r2SCAN run on D022 titanium trialuminide, (1 1 0) face finished: γ_surf = 1.88 J/m^2